| Formula | Space group | System | Theory | Remark | Result | expt. |
|---|---|---|---|---|---|---|
| cubic Y2O3 | - | Mn interstitial defect (Mn_i) | HSE06 hybrid DFT | - | ZPL of the conduction-band-to-defect transition (initial charge state +3) 4.20 eV; Franck–Condon shift for electron capture at charge +3 1.87 eV; mean phonon energy ħω for electron capture at q = +3 61 meV; lower limit of the Huang-Rhys parameter for electron capture at q = +3 30.5 | - |
| MgCN2 | I-42d | - | M06-2X | - | theoretical energy gap 7.4 eV | - |
| GdSeAt | Pmmn | - | r2SCAN+rVV10 | - | monolayer electron affinity χ 3.95 eV; layer thickness between outermost atomic planes 6.93 angstrom; centre-to-centre layer separation in the crystal 9.20 angstrom; shortest interlayer contact distance d_min 4.26 angstrom | - |
| Sn3Ni2Ca | C2/m | - | r2SCAN meta-GGA | - | average partial charge on calcium by Bader partitioning 1.40 e; average partial charge on nickel by Bader partitioning -0.56 e; average partial charge on tin by Bader partitioning -0.09 e | - |
| C14H17N3O4 | P-1 | - | r2SCAN+rVV10 | - | energy above the convex hull 173 meV atom⁻¹; E_coh 4.85 eV per atom; D_calc 1.44 g/cm3 | - |
| CaCl2(110) surface | Pbcn | - | r2SCAN meta-GGA | - | surface ionisation energy 7.7 eV | - |
| BiNiIrO6 | P42nm | - | r2SCAN+U | - | density of states effective mass for electrons 0.55 m0; electron effective density of states (Nc) at room temperature 1e+19 cm⁻³; energy offset of the next same-spin conduction band 0.06 eV; hole effective mass mh* 9.4 m0; m*_DOS,h 9.3 m0; effective density of states at the valence band edge at room temperature 7.1e+20 cm⁻³ | - |
| ZrHfO4 | Pc | Al–Mg complex (Al_Hf–Mg_Hf), alloy with ordered site occupancy | r2SCAN meta-GGA | the host may rearrange around Al_Hf–Mg_Hf(-1) | charge-state transition level (-1/-3) referenced to the VBM 0.94 eV | - |
| F-Sm2Si2O7 | - | - | r2SCAN meta-GGA | 4f levels left out | energy above the convex hull 0.0 meV atom⁻¹; D_calc 5.24 g/cm3 | density = 5.1 g/cm³ (type F (triclinic), powder, 293 K, pycnometer) |
| Sn2Pd6Te | P-62m | - | r2SCAN meta-GGA | - | ε2^inter(0.5 eV) 72; ε2^inter(0.75 eV) 54; ε2^inter(1 eV) 30; ε2^inter(1.25 eV) 24; ε2^inter(1.5 eV) 23; ε2^inter(2 eV) 15 | - |
| RuFeZr2 | P4/mmm | - | r2SCAN meta-GGA | - | volume dependence of the magnetic moment, ∂ln m/∂ln V 2.85; B 162 GPa | - |
| C9H12N4S2 | Fdd2 | - | r2SCAN+rVV10 | - | electric field gradient Vzz at S 22.2 ×10²¹ V/m²; ηQ(S) 0.51; magnitude of CQ(S) 37.3 MHz; maximum sulfur nuclear quadrupole resonance (NQR) frequency 19.5 MHz | - |